1. Ti2Sc2O7 [#12]: rigid-ion Morse (force field) unit cell volume 290.7 Å³, number of formula units Z 2
2. RbNbO3 [P4mm]: PBEsol cell volume V (Z = 1) 79.91 Å³
3. ZrTi3S8 [R-3m]: GFN1-xTB (tight binding) unit cell volume (hexagonal axes) 708.1 Å³, number of formula units Z 3, volume per atom 19.67 Å³
4. Hg5Te4S [R3m]: r2SCAN cell volume (hexagonal axes) 1004 Å³, number of atoms in the cell 30
5. Ta2Tl4S11 [#2]: HSE06 cell volume (Z = 2) 959.8 Å³, volume per atom 28.23 Å³
6. Ga2AlAs3 [Pm]: r2SCAN cell volume 273.5 Å³, number of formula units Z 2
7. KLiMgO2 [C2/m]: r2SCAN cell volume (20 atoms) 258.5 Å³
8. LiSb3O8 [#14]: r2SCAN cell volume 534.2 Å³, number of formula units Z 4
9. PdRh2Co [#119]: SevenNet-l3i5 (machine-learned potential) cell volume V (8 atoms) 111.4 Å³
10. NiCu2F8 [#5]: r2SCAN+U cell volume 552.2 Å³, number of atoms in the cell 44, volume per atom 12.55 Å³
11. beryllium sulfide [#9]: r2SCAN unit cell volume 2443 Å³, number of formula units Z 80
12. Nb4P4SeS3 [#5]: PBEsol conventional cell volume (24 atoms) 386.9 Å³
13. In5Al2AsSb6 [R3m]: HSE06 unit cell volume (hexagonal axes, 42 atoms) 1360 Å³
14. Au3PdN [#221]: r2SCAN+rVV10 conventional cell volume (Z = 1) 77.29 Å³
15. FeGa [Pm-3m]: LDA cell volume V 22.58 Å³, number of formula units Z 1, volume per atom 11.29 Å³
16. Ca3WN4 [Pmn21]: r2SCAN volume of the unit cell 263.4 Å³, number of atoms in the cell 16